First-principles data

## hexagonal LaFBr2 (P63/mmc), -0.75% axial strain in the [11-20] direction
r²SCAN+rVV10 results
computed band-gap energy: 4.1 eV

## CuW0.625Mo0.375O4 (P-1), random alloy
HSE06 hybrid DFT results
computed band-gap energy: 3.3 eV

## orthorhombic K2PdBi2 (Cmcm)
HSE06 hybrid DFT results
computed band-gap energy: 0.7 eV

## tetragonal CuPO3 (P42/mnm)
HSE06 hybrid DFT results
computed band-gap energy: 2.4 eV